Computed values

LDA gives SnGeSe2 [Cm] an enthalpy of formation of -0.38 eV/atom. r²SCAN+U gives LiMnFeO4 [Cm] an enthalpy of formation of -1.91 eV/atom.